First-principles data

Task: estimate the DFT-r2SCAN result for hexagonal Mn3Ge (P63/mmc) (at 300 K).
Answer: phonon frequency below which 50% of the heat is carried 132 cm-1 and phonon frequency below which 90% of the heat is carried 199 cm-1